Calculations on AlCu (P4mm) with PET-OMat-S (machine-learned potential) yield a volume of the conventional unit cell of 108.3 Å³ and a number of formula units Z of 4.
Calculations on V2ZrCaO7 (C2) with r2SCAN+U yield a volume of the conventional unit cell (22 atoms) of 302.7 Å³.
Calculations on LuLaO3 (R-3c) with MACE-MPA-0 (machine-learned potential) yield a volume of the conventional unit cell (hexagonal axes) of 442.6 Å³ and a number of formula units Z of 6.
With r²SCAN, we obtain for AgBaF6 (R-3m) a volume of the conventional unit cell (hexagonal axes) of 352.4 Å³, a number of atoms in the cell of 24 and a volume per atom of 14.68 Å³.
Calculations on Ge2N2O (Cmc21) with GGA-PBEsol yield a volume of the conventional unit cell (20 atoms) of 277.2 Å³.
Calculations on C9H18Cu2N7 (P-1) with r2SCAN+rVV10 yield a volume of the conventional unit cell of 654.5 Å³ and a number of atoms in the cell of 72.
With GGA-PBE, we obtain for ZrCl3 (P63/mcm) a volume of the conventional unit cell of 273.9 Å³ and a number of atoms in the cell of 8.
Calculations on GaZrPd2 (Fm-3m) with rVV10 yield a volume of the conventional unit cell (16 atoms) of 275.4 Å³ and a volume per atom of 17.21 Å³.
Calculations on Pt3PdLi4 (P-6m2) with optB86b-vdW yield a volume of the conventional unit cell (Z = 1) of 109.3 Å³.
Calculations on P4N3Cl11 (R3) with r2SCAN+rVV10 yield a volume of the conventional unit cell (hexagonal axes) of 1374 Å³ and a number of atoms in the cell of 54.
Calculations on CuLi2P (P63/mmc) with LDA yield a volume of the conventional unit cell of 100.3 Å³ and a number of atoms in the cell of 8.
Calculations on SrGeF6 (R-3m) with PBEsol+U yield a volume of the conventional unit cell (hexagonal axes) of 299.1 Å³ and a number of atoms in the cell of 24.
With r²SCAN, we obtain for Hg2CdZn3S6 (P1) a volume of the conventional unit cell of 269.8 Å³ and a number of formula units Z of 1.
With r2SCAN+D3(BJ)-ATM, we obtain for CaAl2Si2-type Cd2BaAs2 a volume of the conventional unit cell of 136.4 Å³ and a number of atoms in the cell of 5.
With r2SCAN+U, we obtain for Sn2CrF11 (Iba2) a volume of the conventional unit cell of 659.1 Å³ and a number of formula units Z of 4.
With rigid-ion Morse (force field), we obtain for Li2O (Fm-3m) a volume of the conventional unit cell of 98.83 Å³, a number of formula units Z of 4 and a volume per atom of 8.236 Å³.
With GGA-PBEsol, we obtain for RuMgSrSi2 (P4/nmm) a volume of the conventional unit cell (Z = 2) of 193.2 Å³ and a volume per atom of 19.32 Å³.
With r²SCAN, we obtain for MoNb (R-3m) a volume of the conventional unit cell (hexagonal axes, Z = 3) of 103.2 Å³ and a volume per atom of 17.20 Å³.
Calculations on RuRhP (F-43m) with PET-OMAD-S (machine-learned potential) yield a volume of the conventional unit cell (Z = 4) of 164.6 Å³ and a volume per atom of 13.72 Å³.
With CHGNet 0.3.0 (machine-learned potential), we obtain for Hf2TiVO8 (P2) a volume of the conventional unit cell (12 atoms) of 154.6 Å³ and a volume per atom of 12.89 Å³.
With r²SCAN, we obtain for Hf3Al16Gd12O48 (R-3) a volume of the conventional unit cell (hexagonal axes, 237 atoms) of 2799 Å³.
With r²SCAN, we obtain for Cu4Rh (I4/m) a volume of the conventional unit cell of 120.5 Å³ and a number of atoms in the cell of 10.
With r²SCAN, we obtain for Mg6PdTe35O78 (P1) a volume of the conventional unit cell of 1720 Å³, a number of atoms in the cell of 120 and a volume per atom of 14.33 Å³.
With r2SCAN+rVV10, we obtain for MgCoSb6 (P-3m1) a volume of the conventional unit cell (8 atoms) of 201.6 Å³.